Simulation summary

When Ni3S2 (Cmcm, No. 63) is calculated with r2SCAN, the magnetic moment is 0.00 μB per formula unit.
When calcite-type ScBO3 (R-3c, No. 167) is calculated with BEEF-vdW, the total moment μ_tot is 0.00 μB per formula unit.
When CrAl2 (I4_1/amd, No. 141) is calculated with LDA (remark: another spin order may be lower), the net moment per formula unit is 2.38 μB.
When ZnRh2O5 (Pmn21) is calculated with r2SCAN (remark: the magnetic order is undecided), the net moment per formula unit is 0.00 μB.
We ran HSE06+D3 on Al2CO5 (P-1, No. 2) and found that its magnetic moment per formula unit is 0.00 μB.
When LiTaPt2 (Cm, No. 8) is calculated with r2SCAN, the magnetic moment is 0.00 μB/formula unit.
We ran vdW-DF2 on Co2AlSi (Fm-3m) and found that its net moment per formula unit is 1.17 μB.
When TiNbCo6 (P4/mmm, No. 123) is calculated with PBEsol+SOC (remark: another spin order may be lower), the magnetic moment is 5.49 μB/formula unit.
When CdSnCl6 (P312, No. 149) is calculated with r²SCAN+rVV10, the magnetic moment per formula unit is 0.00 μB.
When InS (C2/m, No. 12) is calculated with r²SCAN+rVV10, the net magnetic moment is 0.00 μB per formula unit.
When Y3Sc2Sb3 (P6_3/mcm, No. 193) is calculated with r²SCAN+rVV10, the total magnetic moment per formula unit is 1.54 μB.
When NiTe (R-3m, No. 166) is calculated with r²SCAN+rVV10, the magnetic moment per formula unit is 0.00 μB.
When Ni4Al3Si5 (P-43m, No. 215) is calculated with r2SCAN, the total magnetic moment is 0.00 μB/formula unit.
When Mg2GeO4 (Fd-3m) is calculated with r²SCANh, the total spin moment is 0.00 μB/formula unit.
We ran r2SCAN on Sr2YbSbO6 (P21/c) and found that its magnetic moment per formula unit is 1.0 μB.
When rhombohedral BiAlO3 (R3c) is calculated with HSE06+D3, the magnetic moment is 0.00 μB/formula unit.
We ran r2SCAN on YCuMgTe3 (R3m, No. 160) and found that its net magnetic moment is 0.00 μB per formula unit.
We ran r2SCAN on MgPdP (Pnma, No. 62) and found that its total spin moment is 0.00 μB/formula unit.
When GaGeO3 (P2_1/c, No. 14) is calculated with HSE06, the total magnetic moment is 0.00 μB/formula unit.
We ran r2SCAN on Li2BeGeS4 (I-42m, No. 121) and found that its total magnetic moment is 0.00 μB per formula unit.
We ran r²SCAN+rVV10 on BaHF (P4/nmm) and found that its net moment per formula unit is 0.00 μB.
We ran HSE06 on MgCdBr4 (I-4, No. 82) and found that its total spin moment is 0.00 μB per formula unit.
We ran TPSS on C14 Laves phase NbFe2 (P6_3/mmc, No. 194) and found that its total spin moment is 2.52 μB/formula unit.
When Ag2Sn2Se3 (Cm) is calculated with PBE, the net moment per formula unit is 0.00 μB.
When BaIn2Se4 (Pnma, No. 62) is calculated with r²SCAN+rVV10, the magnetic moment is 0.00 μB/formula unit.
When Sr3Sc2O6 (I4/mmm) is calculated with r2SCAN, the total magnetic moment is 0.00 μB/formula unit.
We ran r²SCAN+D4 on CNSBr (P2_1, No. 4) and found that its magnetic moment per formula unit is 0.00 μB.
We ran r2SCAN on Cs2TlCuVTe4 (P2_12_12_1, No. 19) (remark: the magnetic order is undecided) and found that its magnetic moment is 0.00 μB per formula unit.
We ran r2SCAN on Sr4SiSe2 (C2/m, No. 12) and found that its total magnetic moment is 0.00 μB per formula unit.
We ran r2SCAN on Sr2Ga2Te5 (Pna2_1, No. 33) and found that its total magnetic moment per formula unit is 0.00 μ_B.
When MgMnV4O6 (P3m1) is calculated with r²SCAN+U, the total spin moment is 0.00 μB/formula unit.
When RbCoO2 (P21/c) is calculated with r²SCAN+U, the total magnetic moment per formula unit is 0.00 μB.